DFT results

Ni2 O9 V4 (Cc) by hybrid DFT (HSE06) -> cutoff MFP giving half of the total lattice thermal conductivity at 300 K by the BTE with the HSE06 hybrid functional 47.4 nm, four-phonon scattering fraction for heat-carrying phonons at 300 K (BTE, HSE06) 2.9 %